First-principles data

Task: estimate the vdW-DF result for Ta$_2$CrOs (space group P4/mmm, tetragonal).
Answer: volume 16 Å³/atom

Task: estimate the G0W0+BSE result for K$_2$CdZrO$_4$ (space group I$\bar{4}$, tetragonal).
Answer: lowest direct exciton binding energy 0.827 eV, lowest dipole-allowed exciton energy 4.476 eV and n at 589 nm including e–h interaction 1.833

Q: What does r²SCAN give for Li$_4$Zn$_2$GaAl (space group P$\bar{4}$m2, tetragonal)?
A: The E$_f$ is -0.3 eV/atom.

Task: estimate the r²SCAN result for Rh$_5$Zn$_6$ (space group Immm, orthorhombic).
Answer: 11 component of the elastic stiffness tensor in Voigt notation 270 GPa, 12 component of the elastic stiffness tensor in Voigt notation 139 GPa, 13 component of the elastic stiffness tensor in Voigt notation 96.4 GPa, 22 component of the elastic stiffness tensor in Voigt notation 217 GPa, 23 component of the elastic stiffness tensor in Voigt notation 130 GPa and 33 component of the elastic stiffness tensor in Voigt notation 255 GPa

Task: estimate the HSE06 result for wurtzite MgSe (temperature: 300).
Answer: c-axis κ$_l$ at T = 300 K obtained by solving the BTE at the HSE06 level 26.23 W/(m·K)

Task: estimate the PBEsol result for chalcopyrite CdSnSb$_2$ (+1.2% equibiaxial strain in (100)).
Answer: volume 35 Å³/atom

Q: What does r²SCAN give for Sc$_3$Ni$_{20}$B$_6$ (space group Fm$\bar{3}$m, cubic)?
A: The vibrational free energy F$_{vib}$ at T = 50 K is 50 meV per atom, the vibrational free energy F$_{vib}$ at T = 100 K is 49 meV per atom, the vibrational free energy F$_{vib}$ at T = 200 K is 38 meV per atom, the vibrational free energy F$_{vib}$ at T = 298 K is 19 meV per atom, the vibrational free energy F$_{vib}$ at T = 600 K is -81 meV per atom and the vibrational free energy F$_{vib}$ at T = 1000 K is -271 meV per atom.

Task: estimate the r²SCAN result for LiCuSb (space group P6$_3$mc, hexagonal).
Answer: resistivity ρ at 300 K 21 μΩ cm

Task: estimate the r²SCAN result for BiZn$_2$SbO$_6$ (space group R3, rhombohedral) (at 300 kelvin).
Answer: a-axis lattice thermal conductivity 1.9 W/(m·K), lattice contribution to the b-axis thermal conductivity 1.9 W/(m·K) and lattice thermal conductivity κ$_l$ in the c direction 1.5 W/(m·K)

Task: estimate the r2SCAN+rVV10 result for YIn$_2$AlS$_6$ (space group C2/c, monoclinic) (at 600 kelvin).
Answer: grain-interior phonon thermal conductivity parallel to a at 100 nm grain size 0.74 W/(m·K), κ$_L$ ∥ b (within one 100 nm grain) 0.66 W/(m·K) and lattice contribution to the thermal conductivity along c within one grain of size 100 nm 0.86 W/(m·K)

Q: What does r2SCAN + spin-orbit coupling give for KTiPSe$_5$ (space group C2/m, monoclinic) (remark: The undoped crystal's own electrons and holes change the coefficient by 10 μV/K or more up to 10¹⁹ per cm³ at 900 K, and the second set's often at heavier doping and lower temperature too. Those values hang on the gap, and on giving electrons and holes the same relaxation time. r2SCAN usually makes a gap too narrow. HSE06 gives these bands a gap of 1.63 eV)?
A: The intrinsic S(600 K) along the σ$_{max}$ axis is -627 uV/K, the intrinsic S(900 K) along the σ$_{max}$ axis is -418 uV/K, the intrinsic Seebeck coefficient along the second most conductive axis at 600 K is 988 uV/K, the intrinsic Seebeck coefficient along the second most conductive axis at 900 K is 686 uV/K, the Seebeck coefficient α without doping (third most conductive axis, T = 600 K) is -49 uV/K and the Seebeck coefficient α without doping (third most conductive axis, T = 900 K) is 191 uV/K.

Q: What does vdW-DF3-opt2 give for CeIn3 (space group Pm-3m) (remark: in its own antiferromagnetic order)?
A: The total magnetic moment per atom is 0.0 μB/atom.

Task: estimate the r²SCAN result for Ti$_4$Co$_3$Cu (space group Pmmm, orthorhombic) (strained +3% in shear between [100] and [010]) (remark: doubtful; without LO-TO splitting).
Answer: highest optical phonon frequency at Γ 297 cm^-1

Task: estimate the r2SCAN+rVV10 result for amorphous La59Ta31Zr5Te5 oxide (remark: a learned potential made the glass; this method failed its lab check; its conductivities tend to be low).
Answer: thermal conductivity (Allen-Feldman, 100 K) 0.382 W/(m·K), thermal conductivity (Allen-Feldman, 150 K) 0.503 W/(m·K), thermal conductivity (Allen-Feldman, 200 K) 0.587 W/(m·K), thermal conductivity (Allen-Feldman, 250 K) 0.646 W/(m·K), thermal conductivity (Allen-Feldman, 400 K) 0.738 W/(m·K) and thermal conductivity (Allen-Feldman, 500 K) 0.765 W/(m·K)

Task: estimate the HSE06 result for Sn$_3$ZnS$_4$ (space group R$\bar{3}$m, rhombohedral).
Answer: calculated band gap E$_g$ 0.0 eV

Task: estimate the r²SCAN result for Ni3Cu4Zn2 (space group C2/m).
Answer: 11 component of the elastic stiffness tensor in Voigt notation 258 GPa, 12 component of the elastic stiffness tensor in Voigt notation 149 GPa, 13 component of the elastic stiffness tensor in Voigt notation 110 GPa, 22 component of the elastic stiffness tensor in Voigt notation 216 GPa, 23 component of the elastic stiffness tensor in Voigt notation 152 GPa and 33 component of the elastic stiffness tensor in Voigt notation 253 GPa

Q: What does r²SCAN give for ScCo2Ni4 (space group I4/mmm)?
A: The unscreened Drude ħω_p is 4.30 eV, the lowest unscreened intraband plasma energy over electric-field directions is 4.20 eV, the plasmonic quality factor −ε$_1$/ε$_2$ at 633 nm is 0.20, the percentage of solar radiation absorbed by an opaque slab is 34 % and the T$_{vis}$ of a 10 nm film is 18 %.

Task: estimate the r²SCAN result for Ca$_2$Ag$_2$Zn$_3$ (space group C2/m, monoclinic).
Answer: unscreened Drude ħω_p 5.29 eV, lowest unscreened intraband plasma energy over electric-field directions 4.27 eV, lowest plasmon energy 10.38 eV, plasmonic quality factor −ε$_1$/ε$_2$ at 633 nm 1.3, percentage of solar radiation absorbed by an opaque slab 24 % and T$_{vis}$ of a 10 nm film 35 %

Q: What does r²SCAN give for the (10$\bar{1}$1) surface of Ti$_5$Si$_3$B (space group P6$_3$/mcm, hexagonal) (terminated by Ti$_2$B over TiSi)?
A: The work function Φ is 3.4 eV.

Q: What does r²SCAN give for MgTlInSnS$_4$ (space group I222, orthorhombic) (remark: doubtful: the cell and its end members may not have kept one structure)?
A: The mixing energy relative to MgTl$_2$SnS$_4$ and MgIn$_2$SnS$_4$ in the I$\bar{4}$2m structure is 1.748 meV per atom.

Q: What does r2SCAN+rVV10 with HSE06 band edges give for F incorporated on the Se sublattice (FSe) in Zn$_2$TeSe (space group R3m, rhombohedral)?
A: The (+/-) transition level above the valence band is 1.13 eV and the (+/-) transition level below the conduction band is 0.41 eV.

Q: What does r2SCAN+rVV10 with HSE06 band edges give for Cl incorporated on the Se sublattice (ClSe) in β-InSe (growth conditions giving the lowest defect formation energy) (remark: further charges may be stable)?
A: The defect formation energy at mid-gap is 0.65 eV.

Task: estimate the r²SCAN result for Sr$_2$Ru$_7$B$_8$ (space group P4$_2$/m, tetragonal).
Answer: unscreened Drude ħω_p 2.07 eV, lowest unscreened intraband plasma energy over electric-field directions 1.86 eV, lowest plasmon energy 18.23 eV, percentage of solar radiation absorbed by an opaque slab 52 %, T$_{vis}$ of a 10 nm film 23 % and hyperbolic spectral bandwidth Δ(ħω) 0.00 eV

Q: What does PET-MAD-S 1.6 (machine-learned potential) give for In3AlPSb3 (space group P3m1) (remark: metallic, and in good metals electrons carry most of the heat; the lattice part leaves out scattering by electrons, so may be too high)?
A: The lowest q = 0 optical phonon frequency ν$_{opt}$ (minus sign if imaginary) is 29.66 cm^-1, the isotropic average of the lattice thermal conductivity tensor at 300 K is 7.001 W/(m·K), the 300 K lattice thermal conductivity (LTC) transverse to the c axis is 7.628 W/(m·K), the lattice contribution to the c-axis thermal conductivity at 300 K is 5.748 W/(m·K) and the mean κ$_{lat}$ of the monoisotopic crystal at T = 300 K is 7.025 W/(m·K).

Task: estimate the r²SCAN result for the (0001) surface of C14H3F4 (space group P-6).
Answer: surface energy γ 0.1 J m⁻²

Task: estimate the r²SCAN result for WC-type MoN.
Answer: lattice parameter a 2.860 Å and c-axis length 2.843 Å
Experimentally, it has a = 2.86, c = 2.8 Å (Bh (WC type)).

Q: What does r²SCAN give for Li$_5$PtO$_5$ (space group C2/m, monoclinic)?
A: The magnitude of the spin contribution to the platinum magnetic moment in the presence of SOC is 0.16 μB, the magnitude of the spin contribution to the oxygen magnetic moment in the presence of SOC is 0.04 μB and the net spin moment μ$_S$ from a spin-orbit calculation is 0.45 μB per formula unit.

Task: estimate the HSE12 result for Mn2Ga3 (space group P4/m).
Answer: density of states N(E) averaged over approximately E$_F$ ± 0.4 eV 0.324 states/eV per atom, DOS spin polarization near E$_F$ -25.23 % and highest spin magnetic moment among all atomic sites 4.030 μB

Q: What does r²SCAN give for In$_3$GaF$_6$ (space group Fmmm, orthorhombic)?
A: The energy offset between the first and second valence bands is 0.14 eV.

Q: What does r²SCAN give for LaCuGe (space group P6$_3$/mmc, hexagonal)?
A: The lanthanum 5d density of states at the Fermi energy per eV per lanthanum atom is 0.36, the lanthanum 4f density of states at the Fermi energy per eV per lanthanum atom is 0.019, the copper 3d density of states at the Fermi energy per eV per copper atom is 0.040, the germanium 4s density of states at the Fermi energy per eV per germanium atom is 0.002 and the germanium 4p density of states at the Fermi energy per eV per germanium atom is 0.087.

Task: estimate the r²SCAN result for Nb$_2$C (space group P$\bar{3}$m1, trigonal) ((10$\bar{1}$0) biaxial strain, ε$_∥$ = +2.25%, ε$_⊥$ = 0).
Answer: mean nearest-neighbour distance 2.203 Å, shortest C–neighbor distance in the first coordination shell 2.203 Å and longest C–neighbour distance in the first coordination sphere 2.230 Å

Q: What does r2SCAN with HSE06 band edges give for antisite Ba on the Sr sublattice (BaSr) in BaSrAg$_2$Te$_2$F$_2$ (space group P4mm, tetragonal) (growth conditions giving the lowest defect formation energy)?
A: The defect formation energy of the 0 charge state for E$_F$ at the valence band edge is 0.07 eV, the defect formation energy of the -1 charge state for E$_F$ at the valence band edge is 2.81 eV and the defect formation energy of the -2 charge state for E$_F$ at the valence band edge is 5.17 eV.